Compound & Space group & System & Theory & Result \\
\hline
Ti₄C₂PSe & No. 187 & (11-20) facet, 4.8 Å thick & DFT-r2SCAN & mean distance to the nearest neighbour 2.172 Å; distance between the film's outermost nuclei 4.316 Å; shortest distance between two atoms 2.012 Å \\
La₄Te₃ & No. 12 & - & r2SCAN+rVV10 & states at Fermi level with spin-orbit coupling 0.63 per eV per atom \\
PtLi₂H₆ & No. 225 & - & DFT-PBEsol & bulk modulus 35 GPa \\
LaCN₂Br & No. 11 & - & DFT-r2SCAN & electrons per atom (filled shells, N 2p) 3.8; band centre from the valence band top (filled shells, N 2p) -2.81 eV; electrons per atom (filled shells, Br 4p) 5.3; band centre from the valence band top (filled shells, Br 4p) -1.80 eV \\